crystal & symmetry & case & method & remark & result \\
\hline
monoclinic TiGeRuO$_{6}$ & P2$_{1}$/c & - & r²SCAN & - & calculated band gap 1.0 eV \\
(11$\bar{2}$0) rhombohedral Sr$_{6}$CaSn(BO$_{3}$)$_{6}$ surface & R$\bar{3}$ & top layer O, then half a layer of Sr and Sr, from the bulk band edges & HSE06 & - & surface electron affinity -0.7 eV \\
(100) tetragonal ScPtIn$_{2}$ surface & I4/mmm & 11.2 Å film & PBEsol & - & surface energy 1.0 J/m2 \\
DyFeO$_{3}$ orthoferrite & - & - & r2SCAN+U & - & rms displacement along one axis at 0 K (Dy) 0.031 Å; rms displacement along one axis at 0 K (Fe) 0.037 Å; rms displacement along one axis at 0 K (O) 0.054 Å \\
monoclinic Co$_{2}$Sn$_{3}$ & C2/c & - & r²SCAN & - & states at the Fermi level 0.33 per eV per atom \\
hexagonal CuAl$_{6}$Si$_{2}$ & P$\bar{6}$2m & - & r²SCAN & - & interband ε2 (0.5 eV) 141; interband ε2 (0.75 eV) 101; interband ε2 (1 eV) 67; interband ε2 (1.25 eV) 59; interband ε2 (1.5 eV) 51; interband ε2 (2 eV) 44 \\
ErPdP & Pnma & holes & r2SCAN with spin–orbit coupling & The undoped crystal's own electrons and holes change the coefficient by 10 μV/K or more up to 10¹⁹ per cm³ at 300 K, up to 10²⁰ at 600 K and up to 10²⁰ at 900 K, and the second set's often at heavier doping and lower temperature too. Those values, of which some even have their sign reversed, hang on the overlap, and on giving electrons and holes the same relaxation time. r2SCAN can close a real gap. In the DFT code and without spin-orbit coupling, HSE06 gives these bands no gap & Seebeck coefficient at 300 K (doping 1e+18 per cm³) -11 μV/K; Seebeck coefficient at 300 K (doping 1e+19 per cm³) 31 μV/K; Seebeck coefficient at 300 K (doping 1e+20 per cm³) 60 μV/K \\
trigonal zirconium diselenide & P$\bar{3}$m1 & Mo$_{\mathrm{Zr}}$ center & the study of a defect in HSE06 (with r2SCAN+rVV10's lattice and size correction) & - & defect's acceptor level by HSE06, above the valence-band top 0.21 eV; defect's deepest level by HSE06, from the nearer band edge 0.21 eV \\